NbO(PO4) (P4/n), holes / HSE06 with spin–orbit coupling / maximum PF/τ at 300 K 28 ×10¹⁰ W/(m K² s) / maximum PF/τ at 600 K 48 ×10¹⁰ W/(m K² s) / maximum PF/τ at 900 K 58 ×10¹⁰ W/(m K² s)
monoclinic Sr₁₀Cu₅WMo₄O₃₀ (C2/m) / DFT (r2SCAN) / volume per atom 12.3 A^3/atom
Ba5Sr5Mg2 (C2/m) / DFT (r2SCAN) / mean Bader effective charge QB of Ba 0.46 e / mean Bader effective charge QB of Sr 0.25 e / mean Bader effective charge QB of Mg -1.77 e
Pd2CuHg (P4/mmm) / DFT (r2SCAN) / formation enthalpy -0.18 eV/atom
monoclinic Y₂Au₄Zn (C2/m) / DFT (r2SCAN) / stiffness matrix element C46 6.6 GPa
LaIn4SnS8 (R3m), 119Sn Mössbauer spectrum / r²SCAN+rVV10 / isomer shift at Sn nuclei (CaSnO₃ or SnO₂ standard) 3.58 mm/s / quadrupole splitting ΔEQ of Sn 0.44 mm/s / main component Vzz of the EFG tensor at Sn -5.28 ×10²¹ V/m² / ηQ(Sn) 0.00
orthorhombic Zr₂TiPt₃GeSi₂ (Imm2) / PBE0 / theoretical band gap 2.36 eV
rhombohedral Na₄Rh₃VS₈ (R3̄m) / DFT (r2SCAN) / paramagnetic Curie–Weiss temperature -25 K
monoclinic Ba₂WO₃F₄ (Cc), for T = 300 K / DFT (r2SCAN) / frequency at 50% cumulative lattice thermal conductivity 41 cm⁻¹ / frequency at 90% cumulative lattice thermal conductivity 402 cm⁻¹
orthorhombic Sc₃HfGeSi₇ (Pmm2) / DFT (r2SCAN) / Ge NQCC (absolute value) 43.4 MHz / frequency of the uppermost Ge NQR line 6.93 MHz
monoclinic Ca₂AuGa₃ (Cm), under uniaxial strain of -1.6% in the [001] direction / DFT (r2SCAN) / lowest q = 0 optical phonon frequency ν_opt (minus sign if imaginary) 69.25 cm⁻¹
tetragonal Na₂EuGeS₄ (I4̄2m) / DFT (r2SCAN) (remark: the magnetic order is undecided) / magnetization M 0.88 Bohr magnetons per atom